Calculated properties

| compound | symmetry | functional | remark | result |
|---|---|---|---|---|
| GaTbSb$_2$ | C222$_1$, orthorhombic | r2SCAN+rVV10 | - | volume of the unit cell (Z = 4) 403.0 Å³ |
| Sr$_{10}$O$_{25}$P$_6$ | P3, trigonal | r²SCAN | - | conventional cell volume (Z = 1) 597.4 Å³ |
| BIn$_3$N$_3$P | Amm2, orthorhombic | GGA-PBEsol | - | unit cell volume (Z = 2) 233.9 Å³ |
| SrPF$_7$ | P42$_1$2, tetragonal | r²SCAN | - | unit cell volume 232.7 Å³; number of atoms in the cell 18; volume per atom 12.93 Å³ |
| Ni$_3$CoCa$_4$O$_4$ | Fmmm, orthorhombic | MACE-MPA-0 (machine-learned potential) | - | cell volume V 772.1 Å³; number of formula units Z 4 |
| MoHf$_3$N$_4$ | Cmmm, orthorhombic | GGA-PBEsol | - | cell volume V 176.6 Å³; number of formula units Z 2 |
| selenium monosulfide | P1, triclinic | rev-vdW-DF2 | doubtful: it relaxed to a cell whose proportions differ from the given one's by over 8% | cell volume 145.4 Å³; number of formula units Z 3 |
| ordered AlP$_{0.5}$As$_{0.5}$ | R3m, rhombohedral | GGA-PBEsol | - | unit-cell volume (hexagonal axes, 12 atoms) 260.0 Å³ |